[DFT (r2SCAN)] wurtzite ZnO [P6_3mc], complex of the Zn vacancy and Zn-site Sn: lowest energy found relative to the nearest pair (charge 0, 4.56 Å apart) = 0.77 eV
[DFT (r2SCAN)] cubic GaAs, complex of As-site Se and Ga-site Be: lowest energy found relative to the nearest pair (charge 0, 4.7 Å apart) = 0.19 eV
[DFT (r2SCAN)] bixbyite In2O3, complex of In-site Si and In-site Si: lowest energy found relative to the nearest pair (charge +2, 5.08 Å apart) = 1.01 eV, lowest energy found relative to the nearest pair (charge +2, 5.13 Å apart) = 0.80 eV
[DFT (r2SCAN)] cubic GaP, complex of Ga-site Si and P-site O: lowest energy found relative to the nearest pair (charge +2, 4.52 Å apart) = 0.11 eV
[DFT (r2SCAN)] diamond (C), complex of Si at a substitutional site and As at a substitutional site: lowest energy found relative to the nearest pair (charge +1, 2.52 Å apart) = -2.02 eV, lowest energy found relative to the nearest pair (charge +1, 2.95 Å apart) = -2.13 eV, lowest energy found relative to the nearest pair (charge +1, 3.56 Å apart) = -1.96 eV
[DFT (r2SCAN)] baddeleyite (ZrO2), complex of Zr-site Mg and O-site C: lowest energy found relative to the nearest pair (charge -4, 3.88 Å apart) = -0.70 eV, lowest energy found relative to the nearest pair (charge -4, 4.05 Å apart) = -0.59 eV, lowest energy found relative to the nearest pair (charge -4, 4.27 Å apart) = -0.71 eV, lowest energy found relative to the nearest pair (charge -4, 4.4 Å apart) = -0.77 eV, lowest energy found relative to the nearest pair (charge -4, 4.47 Å apart) = -0.66 eV, lowest energy found relative to the nearest pair (charge -4, 4.52 Å apart) = -0.56 eV
[DFT (r2SCAN)] MgO [Fm-3m], N on O's site next to Na on Mg's site: lowest energy found relative to the nearest pair (charge -2, 3.64 Å apart) = -0.59 eV, lowest energy found relative to the nearest pair (charge -2, 4.7 Å apart) = -0.59 eV
[DFT (r2SCAN)] 4H-SiC, complex of Si-site Mg and Si-site Be (remark: Be_Si–Mg_Si(-4) may not be converged): lowest energy found relative to the nearest pair (charge -4, 4.36 Å apart) = -0.65 eV
[DFT (r2SCAN)] tetragonal GeO2, complex of the Ge vacancy and Ge-site As (remark: As_Ge–v_Ge can rearrange into a lower defect): lowest energy found relative to the nearest pair (charge -3, 4.41 Å apart) = 1.02 eV
[DFT (r2SCAN)] diamond-cubic Ge, complex of Sn at a substitutional site and Sn at a substitutional site: lowest energy found relative to the nearest pair (charge 0, 4.01 Å apart) = -0.09 eV, lowest energy found relative to the nearest pair (charge 0, 4.71 Å apart) = -0.12 eV, lowest energy found relative to the nearest pair (charge 0, 5.68 Å apart) = -0.10 eV
[DFT (r2SCAN)] cubic Y2O3 [Ia-3], complex of the O vacancy and Y-site Zr: lowest energy found relative to the nearest pair (charge +3, 4.0 Å apart) = 0.06 eV, lowest energy found relative to the nearest pair (charge +3, 4.22 Å apart) = -0.01 eV, lowest energy found relative to the nearest pair (charge +3, 4.47 Å apart) = -0.08 eV, lowest energy found relative to the nearest pair (charge +3, 4.49 Å apart) = -0.08 eV, lowest energy found relative to the nearest pair (charge +3, 4.5 Å apart) = 0.03 eV, lowest energy found relative to the nearest pair (charge +3, 4.51 Å apart) = 0.03 eV
[DFT (r2SCAN)] α-Al2O3 [R-3c], Hf on Al's site next to La on Al's site: lowest energy found relative to the nearest pair (charge +1, 3.85 Å apart) = 0.73 eV